r2SCAN+rVV10 run on C₁₀H₇N₃O₅Zn [Cc] finished: formation energy relative to the convex hull = 206 meV per atom, cohesive energy per atom = 5.20 eV atom⁻¹, mass per unit volume = 2.13 g/cm³
r2SCAN+rVV10 run on Tl4SeIF [P21/m] finished: formation energy relative to the convex hull = 34 meV per atom, cohesive energy per atom = 2.97 eV atom⁻¹, mass per unit volume = 8.14 g/cm³, ΔEf with SOC = -0.824 eV atom⁻¹
r2SCAN+U run on MnSn₂F₁₁ [C2] finished: formation energy relative to the convex hull = 67 meV per atom, mass per unit volume = 4.67 g/cm³, ΔEf with SOC = -2.607 eV atom⁻¹
r²SCAN run on Gd₇YO₁₂ [I2₁2₁2₁] finished: formation energy relative to the convex hull = 1 meV per atom, cohesive energy per atom = 7.06 eV atom⁻¹, mass per unit volume = 7.33 g/cm³
r²SCAN run on K₆O(AsO₄)Cl [F4̄3m] finished: formation energy relative to the convex hull = 46 meV per atom, cohesive energy per atom = 3.53 eV atom⁻¹, mass per unit volume = 2.32 g/cm³
r2SCAN+rVV10 run on alpha-Bi2O2(SeO3) [Aem2] finished: formation energy relative to the convex hull = 0.0 meV per atom, cohesive energy per atom = 4.01 eV atom⁻¹, mass per unit volume = 7.61 g/cm³, ΔEf with SOC = -1.140 eV atom⁻¹ [experimental value: formation enthalpy -902.5 kJ/mol, or -1.169 eV/atom (polycrystal, 298.15 K, solution calorimetry)]
r2SCAN+U run on Ag₂NiTeO₆ [P1̄] finished: formation energy relative to the convex hull = 105 meV per atom, mass per unit volume = 6.92 g/cm³, ΔEf with SOC = -0.713 eV atom⁻¹
r2SCAN+rVV10 run on InSbCl₆ [P3] finished: formation energy relative to the convex hull = 51 meV per atom, cohesive energy per atom = 2.89 eV atom⁻¹, mass per unit volume = 3.32 g/cm³, ΔEf with SOC = -1.223 eV atom⁻¹
r2SCAN+U run on KV(HPO3)2 [Cmc21] finished: formation energy relative to the convex hull = 0.0 meV per atom, mass per unit volume = 2.75 g/cm³
r2SCAN+rVV10 run on Ca₆AsN₂I₃ [C2/m] finished: formation energy relative to the convex hull = 34 meV per atom, cohesive energy per atom = 4.00 eV atom⁻¹, mass per unit volume = 4.02 g/cm³, ΔEf with SOC = -1.463 eV atom⁻¹
r²SCAN run on Rb3LaV2O8 [P21/m] finished: formation energy relative to the convex hull = 0.0 meV per atom, cohesive energy per atom = 5.53 eV atom⁻¹, mass per unit volume = 4.31 g/cm³
r²SCAN run on calcium magnesium disilicate diopside finished: formation energy relative to the convex hull = 0.0 meV per atom, cohesive energy per atom = 6.21 eV atom⁻¹, mass per unit volume = 3.27 g/cm³ [experimental value: density 3.2 g/cm³ (diopside, specific gravity)]
r2SCAN+rVV10 run on C₂₄H₃₀O₁₈P₆Tb₂ [P1̄] (remark: 4f levels left out) finished: formation energy relative to the convex hull = 87 meV per atom, mass per unit volume = 2.25 g/cm³
r²SCAN run on YNbON₂ [P1] finished: formation energy relative to the convex hull = 48 meV per atom, cohesive energy per atom = 6.71 eV atom⁻¹, mass per unit volume = 6.03 g/cm³
r²SCAN run on Ca₂NpF₈ [I4/mmm] finished: formation energy relative to the convex hull = 50 meV per atom, cohesive energy per atom = 5.52 eV atom⁻¹, mass per unit volume = 4.74 g/cm³, ΔEf with SOC = -4.103 eV atom⁻¹
r²SCAN run on Cu2Pt3O8 [P-1] finished: formation energy relative to the convex hull = 74 meV per atom, cohesive energy per atom = 4.25 eV atom⁻¹, mass per unit volume = 9.34 g/cm³, ΔEf with SOC = -0.616 eV atom⁻¹
r²SCAN run on LuRhF7 [P21] finished: formation energy relative to the convex hull = 0.0 meV per atom, cohesive energy per atom = 4.65 eV atom⁻¹, mass per unit volume = 5.58 g/cm³
r2SCAN+U run on NaLaCu₂F₈ [I422] finished: formation energy relative to the convex hull = 17 meV per atom, mass per unit volume = 4.59 g/cm³
r²SCAN run on Hf₂ZrNi₄Sb₄ [I4̄2m] finished: formation energy relative to the convex hull = 0.0 meV per atom, cohesive energy per atom = 4.98 eV atom⁻¹, mass per unit volume = 8.88 g/cm³, ΔEf with SOC = -0.688 eV atom⁻¹
r²SCAN run on P₄ON₆ [Pc] finished: formation energy relative to the convex hull = 11 meV per atom, cohesive energy per atom = 4.75 eV atom⁻¹, mass per unit volume = 2.62 g/cm³
r²SCAN run on CaMgSi (calcium magnesium silicide) [P4/nmm] finished: formation energy relative to the convex hull = 25 meV per atom, cohesive energy per atom = 3.30 eV atom⁻¹, mass per unit volume = 2.20 g/cm³
r²SCAN run on FrAu [Pm3̄m] finished: formation energy relative to the convex hull = 8 meV per atom, mass per unit volume = 8.52 g/cm³, ΔEf with SOC = -0.258 eV atom⁻¹
r2SCAN+rVV10 run on C12H21NO4 [P1] finished: formation energy relative to the convex hull = 133 meV per atom, cohesive energy per atom = 4.48 eV atom⁻¹, mass per unit volume = 1.28 g/cm³
r2SCAN+rVV10 run on Cs2LaCeSe4 [P-3m1] finished: formation energy relative to the convex hull = 0.0 meV per atom, cohesive energy per atom = 4.68 eV atom⁻¹, mass per unit volume = 5.07 g/cm³
r²SCAN run on K₃ErSi₃O₈(OH)₂ [Pnma] (remark: 4f levels left out) finished: formation energy relative to the convex hull = 0.0 meV per atom, mass per unit volume = 3.41 g/cm³
r2SCAN+rVV10 run on MnSn4Se5 [I4] finished: formation energy relative to the convex hull = 63 meV per atom, cohesive energy per atom = 3.59 eV atom⁻¹, mass per unit volume = 5.93 g/cm³, ΔEf with SOC = -0.496 eV atom⁻¹
r²SCAN run on NaNb10O18 [P21/c] finished: formation energy relative to the convex hull = 9 meV per atom, cohesive energy per atom = 6.70 eV atom⁻¹, mass per unit volume = 5.82 g/cm³
r2SCAN+rVV10 run on GaTeSe2 [P1] finished: formation energy relative to the convex hull = 109 meV per atom, cohesive energy per atom = 3.07 eV atom⁻¹, mass per unit volume = 4.93 g/cm³, ΔEf with SOC = -0.336 eV atom⁻¹
r²SCAN run on Cs2HfO3 [Cmcm] finished: formation energy relative to the convex hull = 0.0 meV per atom, cohesive energy per atom = 5.40 eV atom⁻¹, mass per unit volume = 6.33 g/cm³, ΔEf with SOC = -2.696 eV atom⁻¹
r2SCAN+rVV10 run on NaLiSn₂I₆ [R3] finished: formation energy relative to the convex hull = 29 meV per atom, cohesive energy per atom = 2.69 eV atom⁻¹, mass per unit volume = 4.57 g/cm³, ΔEf with SOC = -0.834 eV atom⁻¹
r2SCAN+U run on Na2CrF4 [P21/c] finished: formation energy relative to the convex hull = 68 meV per atom, mass per unit volume = 3.26 g/cm³
r2SCAN+rVV10 run on Rb₂CePuS₄ [P2/m] finished: formation energy relative to the convex hull = 0.0 meV per atom, cohesive energy per atom = 4.79 eV atom⁻¹, mass per unit volume = 4.89 g/cm³